Computed values

monoclinic SiSe₂ (silicon diselenide) (C2/c) by CHGNet 0.3.0+D3(BJ) (machine-learned potential) -> unit cell volume (Z = 16) 1261 Å³
cubic V₇Ru (Im-3m) by MACE-MPA-0 (machine-learned potential) -> cell volume V 216.0 Å³, number of atoms in the cell 16